Calculated properties

With PBEsol, we obtain for MgPb$_5$ (No. 189) a volume of the conventional unit cell of 172.0 Å³ and a number of formula units Z of 1. With PBEsol, we obtain for CaBi2O6 (P-31m) a volume of the conventional unit cell (9 atoms) of 132.7 Å³. Calculations on Cd$_3$Pb (No. 221) with MACE-MPA-0 (machine-learned potential) yield a volume of the conventional unit cell of 102.3 Å³ and a number of formula units Z of 1. With SG4, we obtain for BaAu$_3$Ni$_2$ (No. 191) a volume of the conventional unit cell (6 atoms) of 110.7 Å³. Calculations on alpha-Cd$_3$P$_2$ (No. 137) with SCAN yield a volume of the conventional unit cell of 944.0 Å³, a number of formula units Z of 8 and a volume per atom of 23.60 Å³. With r²SCAN, we obtain for cubic BaF2 (Fm-3m) a volume of the conventional unit cell (Z = 4) of 238.2 Å³. Calculations on YSc$_2$S (No. 160) with r²SCAN yield a volume of the conventional unit cell (hexagonal axes, 12 atoms) of 285.7 Å³ and a volume per atom of 23.81 Å³. Calculations on MgCdCu$_2$O$_4$ (No. 160) with PET-OMat-S (machine-learned potential) yield a volume of the conventional unit cell (hexagonal axes) of 311.0 Å³ and a number of atoms in the cell of 24. Calculations on Si$_3$CO$_8$ (No. 5) with PBEsol yield a volume of the conventional unit cell of 280.9 Å³ and a number of formula units Z of 2. With optB86b-vdW, we obtain for δ-HfN a volume of the conventional unit cell of 92.07 Å³ and a number of atoms in the cell of 8. Calculations on cubic perovskite SrNbO3 (Pm-3m) with r²SCAN yield a volume of the conventional unit cell of 65.85 Å³, a number of formula units Z of 1 and a volume per atom of 13.17 Å³. With mBEEF, we obtain for Zn$_2$Ta$_3$NbN$_8$ (No. 166) a volume of the conventional unit cell (hexagonal axes, 42 atoms) of 498.2 Å³. With PET-MAD-S 1.6 (machine-learned potential), we obtain for Ga$_2$AlP$_3$ (No. 119) a volume of the conventional unit cell (12 atoms) of 244.0 Å³. With MS0, we obtain for ordered Hf$_{0.25}$Zr$_{0.75}$O$_2$ (No. 121) a volume of the conventional unit cell (24 atoms) of 271.1 Å³ and a volume per atom of 11.30 Å³. Calculations on V$_2$NiCu (No. 123) with MACE-MPA-0 (machine-learned potential) yield a volume of the conventional unit cell of 49.92 Å³ and a number of formula units Z of 1. With PBEsol, we obtain for YAgTe$_2$ (No. 19) a volume of the conventional unit cell of 452.0 Å³ and a number of formula units Z of 4. With r2SCAN+rVV10, we obtain for Cs$_3$YU$_2$Se$_6$ (No. 12) a volume of the conventional unit cell of 799.7 Å³ and a number of atoms in the cell of 24. Calculations on LaYV$_2$O$_8$ (No. 119) with HSE06 yield a volume of the conventional unit cell of 340.6 Å³ and a number of atoms in the cell of 24. Calculations on WRu2Ni3Al4 (P4mm) with SevenNet-0 (machine-learned potential) yield a volume of the conventional unit cell of 130.0 Å³ and a number of atoms in the cell of 10. With PBEsol, we obtain for Fe$_2$Mn (No. 63) a volume of the conventional unit cell of 120.1 Å³, a number of atoms in the cell of 12 and a volume per atom of 10.01 Å³. Calculations on YGa$_2$ (No. 191) with r2SCAN0 yield a volume of the conventional unit cell of 62.49 Å³ and a number of formula units Z of 1. Calculations on TiPtNiHg (No. 119) with WC yield a volume of the conventional unit cell of 119.4 Å³ and a number of atoms in the cell of 8. Calculations on Mo$_3$ReSi$_8$ (No. 12) with r²SCAN yield a volume of the conventional unit cell of 318.0 Å³ and a number of formula units Z of 2. Calculations on Ca$_4$LaV$_3$O$_{13}$ (No. 147) with r2SCAN+U yield a volume of the conventional unit cell of 589.3 Å³ and a number of atoms in the cell of 42.